{"compound": "Li7MgMn6S7Br7", "space_group": "P3", "method": "r²SCAN+U+rVV10", "cell volume V (Z = 1) [Å³]": 650.2, "volume per atom [Å³]": 23.22}
{"compound": "V₄AuAlB₂", "space_group": "P-6m2", "method": "LDA", "cell volume V [Å³]": 96.94, "number of atoms in the cell": 8, "volume per atom [Å³]": 12.12}
{"compound": "LiGaO₂", "space_group": "I4₁/amd", "method": "r²SCAN", "cell volume V [Å³]": 138.7, "number of atoms in the cell": 16}
{"compound": "cubic HfO2", "space_group": "Fm-3m", "method": "GGA-PBEsol", "cell volume V [Å³]": 126.6, "number of formula units Z": 4}
{"compound": "Ta2Co3Ru", "space_group": "P63/mmc", "method": "r²SCAN", "cell volume V (Z = 2) [Å³]": 160.0}
{"compound": "Co₂B", "space_group": "I4/mcm", "method": "SevenNet-l3i5 (machine-learned potential)", "cell volume V [Å³]": 104.5, "number of atoms in the cell": 12}
{"compound": "CdZnSn2O6", "space_group": "R3", "method": "MACE-MPA-0 (machine-learned potential)", "cell volume V (hexagonal axes) [Å³]": 379.7, "number of formula units Z": 3}
{"compound": "Ni₃B", "space_group": "Pnma", "method": "r²SCAN", "cell volume V (Z = 4) [Å³]": 146.4, "volume per atom [Å³]": 9.150}